DFT results

| Compound | Symmetry | Functional | Result |
|---|---|---|---|
| TiGe | P213 | PBEsol | unit cell volume (8 atoms) 127.2 Å³ |
| Ta4W2Mo3 | P-3m1 | PBEsol | volume of the unit cell 146.7 Å³; number of atoms in the cell 9 |
| HfBaSe3 | P-1 | r2SCAN+rVV10 | cell volume V (10 atoms) 283.3 Å³; volume per atom 28.33 Å³ |
| Ir2NiSe5 | Cmcm | r2SCAN+rVV10 | unit-cell volume (32 atoms) 669.1 Å³; volume per atom 20.91 Å³ |
| NaTlS2 | P63/mmc | r2SCAN | unit-cell volume 181.1 Å³; number of formula units Z 2 |
| Co3Pd | P-6m2 | PBEsol | cell volume V (4 atoms) 46.40 Å³ |
| NbTaK2O6 | P4mm | PBE | unit cell volume (10 atoms) 132.3 Å³ |
| Pb2SeS | C2/m | LDA | volume of the conventional unit cell 412.1 Å³; number of formula units Z 4 |